monoclinic CsVF5 [No. 15] was studied in hybrid DFT (HSE06), where its computed electronic band gap equals 3.34 eV.

Experimentally, Zr (hexagonal, P63/mmc) has a band gap of 0 eV (a metal, no gap). Within r²SCAN-L, fcc zirconium is found to have a computed electronic band gap of 0.00 eV.

CsAlCl3 [R-3m] was studied in hybrid DFT (HSE06), where its computed electronic band gap equals 4.94 eV.

orthorhombic Mg14NiVO16 [No. 47] was studied in hybrid DFT (HSE06), where its computed electronic band gap equals 2.81 eV.